Computed values

Calculations on ScGdRb2O4 in P2/c, monoclinic with r2SCAN+U, at the ground state's structure yield an estimated energy of the trivalent cerium 5d state below the bottom of the conduction band of 0.16 eV.

With PBEsol, at the ground state's structure, we obtain for AcNaN2H2 in C2/m, monoclinic an estimated energy of the trivalent cerium 5d state below the bottom of the conduction band of -0.47 eV.